Simulation summary

crystal	space group	case	method	remark	heat of formation [eV atom⁻¹]	experimental value
MoSi2-type Hf2Cu	-	-	GGA-PBEsol	-	-0.16	-
CsGaSiO4	P63	-	HSE06 hybrid DFT	-	-2.42	-
niobium nitride (Nb3N5)	C2/m	-	r2SCAN meta-GGA	-	-1.00	-
KTaMoO6	Ima2	no spin	r2SCAN meta-GGA	-	-2.58	-
rubidium silver selenide (RbAgSe)	P4/nmm	-	r2SCAN meta-GGA	-	-0.78	-
Na4AuTl intermetallic	Fmmm	-	r2SCAN meta-GGA	-	-0.21	-
calcium zinc sulfide (Ca3ZnS4)	Pm-3m	-	SevenNet-0 (machine-learned potential)	-	-1.68	-
MgIn3	Pmmn	-	GGA-PBE	-	-0.03	-
scandium gallium phosphide (ScGaP)	P-62m	-	GGA-PBE	doubtful: it includes the strain energy of another functional's geometry	-0.64	-
potassium sodium lutetium oxide (K3Na2Lu7O13)	Pmn21	-	r2SCANh	-	-3.18	-
uranium hafnium antimonide (U3HfSb5)	P63/mcm	-	GGA-PBE	-	-0.40	-
scandium oxychloride (ScOCl)	Pmmn	-	rev-vdW-DF2	-	-3.16	formation enthalpy -957.3 kJ/mol (298 K)
magnesium silver phosphide (MgAgP)	Fddd	-	r2SCAN+rVV10	-	-0.38	-
Mo4S3Te5	Pm	-	DFT-LDA	doubtful: it includes the strain energy of another functional's geometry	-0.47	-
BaAcScHfO6	P1	-	r2SCAN meta-GGA	-	-3.72	-
titanium zirconium carbide (Ti2ZrC3)	I4/mmm	-	GGA-PBEsol	-	-0.85	-
Co2SnGeS6	P42cm	-	r2SCAN meta-GGA	-	-0.42	-
NaSmS2	R-3m	-	vdW-DF-cx	-	-1.90	-
barium strontium tungsten oxide (Ba2SrWO6)	P21/c	-	r2SCAN meta-GGA	-	-3.00	-
Ba5In4Te4S7	Imm2	-	GGA-PBE	-	-1.32	-
cesium rubidium chromium fluoride (CsRbCr2F6)	I422	-	r2SCAN+U	-	-2.87	-
cobalt(II) telluride (CoTe)	P63/mmc	-	PET-OMat-S (machine-learned potential)	-	-0.06	formation enthalpy -37.6 kJ/mol (NiAs type, 298 K)
iron orthoniobate (FeNbO4)	Pnc2	-	r2SCAN meta-GGA	-	-2.38	-
zinc molybdate (ZnMoO4)	I41md	-	r2SCAN meta-GGA	-	-1.88	ZnMoO4 (P-1): formation enthalpy -1139.7 kJ/mol, or -1.9687 eV/atom
AlMoSCl4	P4/n	-	r2SCAN+U+rVV10	-	-1.15	-
calcium ruthenium phosphide (CaRu2P2)	I4/mmm	-	r2SCAN+rVV10	-	-1.03	-
Pb3GeO5	P21	-	r2SCAN meta-GGA	-	-1.48	-
niobium mononitride (NbN)	Fm-3m	-	r2SCAN meta-GGA	-	-1.10	NbN (phase not stated): formation enthalpy -246.7 kJ/mol (298 K)
bismuth molybdenum oxide (Bi6MoO12)	R-3	-	r2SCAN meta-GGA	-	-1.48	-
cesium chromium hydride (Cs2CrH5)	P4/mmm	-	r2SCAN meta-GGA	-	-0.23	-
scandium aluminum nitride (ScAlN2)	Cm	-	PET-MAD-S 1.6+D3(BJ) (machine-learned potential)	-	-1.86	-
Sr3CrO5	Pmmn	-	r2SCAN+U	-	-2.84	-